[r2SCAN meta-GGA] HoCoGa (space group Pnma): N(E_F) = 0.61 per eV per atom
[r2SCAN meta-GGA] Hg3 Mg1 S4 (space group No. 121): optical dielectric constant calculated with r2SCAN = 7.12